Simulation summary

monoclinic C6H8N2O3 [C2/c] by PET-OMAD-S+D3(BJ) (machine-learned potential) -> cell volume (152 atoms) 1299 Å³
tetragonal BaIr2P2 [I4/mmm] by revPBE -> cell volume (10 atoms) 205.2 Å³, volume per atom 20.52 Å³
tetragonal ordered CuGa0.5Al0.5Te2 [I-4] by r2SCAN+rVV10 -> cell volume 431.5 Å³, number of atoms in the cell 16, volume per atom 26.97 Å³
hexagonal Sc3Pt2Ag3 [P-62m] by GGA-PBEsol -> cell volume 146.4 Å³, number of atoms in the cell 8
Ti2C [P-3m1] by r2SCAN+SOC -> cell volume (Z = 1) 39.82 Å³
monoclinic AuRhS2 [C2/m] by r²SCAN -> cell volume (24 atoms) 441.6 Å³
Ta2W3 [I4/mmm] by GGA-PBEsol -> cell volume 163.3 Å³, number of atoms in the cell 10, volume per atom 16.33 Å³
trigonal ZrSiC2 [P3m1] by GGA-PBE -> cell volume (Z = 3) 161.3 Å³
tetragonal Ba2Zn3TlSn4 [P-4m2] by r²SCAN -> cell volume 272.7 Å³, number of atoms in the cell 10
monoclinic AgCuS2 [P21/c] by r²SCAN -> cell volume 143.6 Å³, number of atoms in the cell 8
tetragonal U2Ru2Sn [P4/mbm] by GGA-PBEsol -> cell volume 191.6 Å³, number of formula units Z 2, volume per atom 19.16 Å³
Mg3Zn5Se8 [Pm] by GGA-PBEsol -> cell volume 380.8 Å³, number of atoms in the cell 16
CaSO4 [F-43m] by MACE-MPA-0 (machine-learned potential) -> cell volume 616.9 Å³, number of formula units Z 4
Au2MoCO6 [P-1] by r2SCAN+rVV10 -> cell volume (80 atoms) 1192 Å³, volume per atom 14.90 Å³
monoclinic Be15MoO16 [Cm] by r²SCAN -> cell volume (64 atoms) 470.4 Å³
orthorhombic PbPt35S36 [Pmm2] by r2SCANh -> cell volume 1354 Å³, number of atoms in the cell 72
PaNp2S6 [Immm] by r²SCAN -> cell volume (18 atoms) 416.3 Å³, volume per atom 23.13 Å³
vacancy-ordered double perovskite cesium chloroplatinate by GGA-PBEsol -> cell volume (36 atoms) 1060 Å³
RuNb2O6 [P212121] by r²SCAN -> cell volume (36 atoms) 398.9 Å³
rhombohedral LiYNCl [R3m] by DFT-LDA -> cell volume (hexagonal axes) 185.3 Å³, number of atoms in the cell 12, volume per atom 15.44 Å³
orthorhombic W10CuAg [Immm] by r2SCAN+SOC -> cell volume (Z = 2) 379.8 Å³
monoclinic C3BrN [P21/m] by HSE06+D3 -> cell volume 204.9 Å³, number of formula units Z 2
trigonal NaScZr2S6 [P-31m] by r2SCAN+rVV10 -> cell volume (10 atoms) 238.3 Å³
Rh3IrAl4 [P4/mmm] by MACE-MPA-0 (machine-learned potential) -> cell volume 108.3 Å³, number of atoms in the cell 8
perovskite potassium cobalt fluoride by GGA-PBE (remark: not the ground state) -> cell volume (5 atoms) 68.91 Å³
rhombohedral Cu8In3Sn [R3m] by r2SCAN+SOC -> cell volume (hexagonal axes) 530.7 Å³, number of atoms in the cell 36, volume per atom 14.74 Å³
orthorhombic Sr3Mo2Al3 [Amm2] by r²SCAN -> cell volume (Z = 20) 4830 Å³
orthorhombic RbMn4AsTe3 [Amm2] by r2SCAN+rVV10 -> cell volume (18 atoms) 563.0 Å³
RhSbTe [P213] by r2SCAN+rVV10 -> cell volume 264.8 Å³, number of formula units Z 4
tetragonal RhSn4 [I41/acd] by r²SCAN -> cell volume 932.8 Å³, number of atoms in the cell 40
triclinic CdHg2SeO6 [P-1] by MACE-MPA-0+D3(BJ) (machine-learned potential) -> cell volume 320.1 Å³, number of formula units Z 2
ilmenite-type zinc metasilicate by rigid-ion Morse (force field) -> cell volume (hexagonal axes, Z = 6) 272.1 Å³